{"formula": "Cu6As", "sg": "R-3m, no. 166", "xc": "DFT-r2SCAN", "average volume of copper atoms by Bader partitioning [Å3]": 11.5, "average volume of arsenic atoms by Bader partitioning [Å3]": 16.6}
{"formula": "Ag2CuTeSe4", "sg": "I-4, no. 82", "xc": "r2SCAN+rVV10", "average volume of silver atoms by Bader partitioning [Å3]": 23.2, "average volume of copper atoms by Bader partitioning [Å3]": 14.9, "average volume of tellurium atoms by Bader partitioning [Å3]": 28.7, "average volume of selenium atoms by Bader partitioning [Å3]": 29.2}
{"formula": "Sr3EuN2Cl2", "sg": "Cm, no. 8", "xc": "DFT-r2SCAN", "average volume of strontium atoms by Bader partitioning [Å3]": 18.7, "average volume of europium atoms by Bader partitioning [Å3]": 20.7, "average volume of nitrogen atoms by Bader partitioning [Å3]": 21.3, "average volume of chlorine atoms by Bader partitioning [Å3]": 30.5}
{"formula": "LaPaSe4", "sg": "P4/mmm, no. 123", "xc": "r2SCAN+rVV10", "average volume of lanthanum atoms by Bader partitioning [Å3]": 21.1, "average volume of protactinium atoms by Bader partitioning [Å3]": 20.2, "average volume of selenium atoms by Bader partitioning [Å3]": 30.8}
{"formula": "La4CoZn", "sg": "F-43m, no. 216", "xc": "DFT-r2SCAN", "average volume of lanthanum atoms by Bader partitioning [Å3]": 28.6, "average volume of cobalt atoms by Bader partitioning [Å3]": 23.6, "average volume of zinc atoms by Bader partitioning [Å3]": 27.6}
{"formula": "Nb2Pd5Pt5", "sg": "C2/m, no. 12", "xc": "DFT-r2SCAN", "average volume of niobium atoms by Bader partitioning [Å3]": 11.8, "average volume of palladium atoms by Bader partitioning [Å3]": 14.9, "average volume of platinum atoms by Bader partitioning [Å3]": 17.2}
{"formula": "Li2BaSiO4", "sg": "P63cm", "xc": "DFT-r2SCAN", "average volume of lithium atoms by Bader partitioning [Å3]": 3.0, "average volume of barium atoms by Bader partitioning [Å3]": 24.0, "average volume of silicon atoms by Bader partitioning [Å3]": 2.8, "average volume of oxygen atoms by Bader partitioning [Å3]": 16.8}
{"formula": "LiCdPuO5", "sg": "C2/c, no. 15", "xc": "r2SCAN+U", "average volume of lithium atoms by Bader partitioning [Å3]": 3.2, "average volume of cadmium atoms by Bader partitioning [Å3]": 18.0, "average volume of plutonium atoms by Bader partitioning [Å3]": 13.0, "average volume of oxygen atoms by Bader partitioning [Å3]": 15.8}